Calculated properties

When tetragonal Pd3IrSc2Si4 (P-4m2) is calculated with r²SCAN, the formation energy is -0.8 eV per atom.
We ran r²SCAN on orthorhombic Ti3B4 (Immm) and found that its permittivity at 633 nm (ε1) is 7.4 and its permittivity at 633 nm (ε2) is 19.